Computed values

Compound	Space group	Theory	Mean free path of electrons at 300 K in r2SCAN [nm]
orthorhombic HfTi2P	Cmcm	phonons alone in r²SCAN, at 300 K	4.9
tetragonal Ti5C4H	I4/m	phonons alone in r²SCAN, at 300 K	5.4